Simulation summary

Calculations on tetragonal YOF (space group P4/nmm, #129) with r²SCAN yield a static dielectric constant ε0 of 13.6.